Simulation summary

Pd3In (space group Pm-3m, no. 221), neutral In-site vacancy, In-rich by r²SCAN -> unrelaxed formation energy 3.50 eV
Zr2InC MAX phase, neutral Zr-site vacancy, Zr-rich by r²SCAN -> unrelaxed formation energy 5.89 eV, change of net moment 0.0 μB